DFT results

crystal  space group  functional  remark  result
YSiI  P3̄m1, #164  r²SCAN+rVV10  -  volume of the conventional unit cell 164.6 Å³; number of atoms in the cell 6
CuFeSe2  P-42m  revPBE  -  unit cell volume (8 atoms) 180.5 Å³
AlNb₂SiAs₂  P4̄m2, #115  PBEsol  -  unit-cell volume (Z = 1) 98.34 Å³
CdB₂S₄  I4̄, #82  PBE  -  unit cell volume 243.3 Å³; number of formula units Z 2; volume per atom 17.38 Å³
ZrHfBa₂O₆  P4/mmm, #123  MACE-MPA-0 (machine-learned potential)  -  unit cell volume 151.5 Å³; number of formula units Z 1
BiCdRbBr₃Cl₃  P1, #1  r2SCAN  -  unit cell volume (Z = 1) 323.5 Å³; volume per atom 35.94 Å³
Co₂W  Fd3̄m, #227  SevenNet-l3i5 (machine-learned potential)  -  volume of the conventional unit cell 292.0 Å³; number of formula units Z 8
Ca₅SiAs₂  Cmcm, #63  r2SCAN  -  cell volume (32 atoms) 863.4 Å³
cubic HfK₂Cl₆  -  PBEsol  -  conventional cell volume (36 atoms) 963.5 Å³; volume per atom 26.76 Å³
Ga₂AlAg₃S₆  P31c, #159  r2SCAN  -  unit-cell volume 448.2 Å³; number of atoms in the cell 24
Ba₂Zn₂As₂O₁₁Te  P2₁/c, #14  r2SCAN  -  volume of the unit cell 1131 Å³; number of formula units Z 4; volume per atom 15.71 Å³
MoVPt2Se8  P2  r²SCAN+rVV10  doubtful  unit cell volume 259.1 Å³; number of formula units Z 1; volume per atom 21.59 Å³
MgPb2Zn2S5  R3m  PET-OMat-S (machine-learned potential)  -  cell volume V (hexagonal axes) 622.5 Å³; number of formula units Z 3; volume per atom 20.75 Å³
ZnCd₂Se₃  Imm2, #44  HSE06  -  unit cell volume 322.9 Å³; number of atoms in the cell 12
MoOsH  Pmma  r2SCAN  -  unit cell volume (Z = 2) 62.58 Å³
Sc2Zr3Co2  C2/m  r2SCAN  -  unit-cell volume 277.2 Å³; number of atoms in the cell 14; volume per atom 19.80 Å³